When HfTaB3 (Cmcm, orthorhombic) is calculated with DFT (r2SCAN), the interband ε2 (0.5 eV) is 52, the interband ε2 (0.75 eV) is 39, the interband ε2 (1 eV) is 33, the interband ε2 (1.25 eV) is 28, the interband ε2 (1.5 eV) is 25 and the interband ε2 (2 eV) is 21.